First-principles data

At the DFT-r2SCAN level, Ti4InC2S (P-6m2) shows a modulus of elasticity in shear of 121 GPa, a tensile modulus of 288 GPa, a Poisson's ratio ν of 0.19, a D_calc of 5.47 g/cm^3, a bulk modulus of 156 GPa and a universal anisotropy of 0.01.
At the DFT-r2SCAN level, Zn4IrSc5 (P4/mmm) shows a modulus of elasticity in shear of 34.3 GPa, a tensile modulus of 91.8 GPa, a Poisson's ratio ν of 0.34, a D_calc of 6.24 g/cm^3, a bulk modulus of 95.0 GPa and a universal anisotropy of 11.
At the DFT-r2SCAN level, Zr5ScO9Se2F (Pmm2) shows a modulus of elasticity in shear of 52 GPa and a tensile modulus of 128 GPa.
According to r2SCAN+rVV10, CuMg2InSe4 (I-42m) has a modulus of elasticity in shear of 19 GPa and a tensile modulus of 51 GPa.